First-principles data

Y2NiPd3Ge4 (P-4m2, #115) by r2SCAN meta-GGA → field gradient Vzz (Y) 3.00 ×10²¹ V/m², field gradient's asymmetry (Y) 0.03, field gradient Vzz (Ni) -0.31 ×10²¹ V/m², field gradient's asymmetry (Ni) 0.00, quadrupole coupling size (Ni) 1.21 MHz, highest NQR line (Ni) 0.605 MHz